| Formula | Symmetry | Functional | Remark | Energy of antiparallel relative to parallel spins in the random phase approximation [meV per magnetic atom] |
|---|---|---|---|---|
| tetragonal Cs1 Gd1 S4 | P4/nbm, No. 125 | the RPA on the spins' coupling (on r2SCAN+U's orbitals) | too small to rank the orders | 0.0 |